Simulation summary

ZrSn3S7Se (P3m1) by AK13 => ε_∞ (isotropic average) 6.260, mean long-wavelength refractive index 2.502
DyPd2Ga (Pnma) by r²SCAN => unsigned quadrupole coupling constant (QCC) of Ga 20.4 MHz, highest nuclear quadrupole resonance frequency of gallium 10.2 MHz
C4H12CaO10(001) surface (P-1), terminated by half a layer of O over 2 H, from the bulk band edges by r2SCAN+rVV10 => surface ionisation energy 7.22 eV
Zr-Pt-Ga-Bi compound Zr2Pt2GaBi (I-42d), V_Bi, in the growth that favours it most by r2SCAN with HSE06 band edges (remark: further charges may be stable) => defect formation energy of the 0 charge state for E_F at the valence band edge 3.32 eV, defect formation energy of the -1 charge state for E_F at the valence band edge 4.03 eV, defect formation energy of the -2 charge state for E_F at the valence band edge 4.92 eV, defect formation energy of the -3 charge state for E_F at the valence band edge 6.08 eV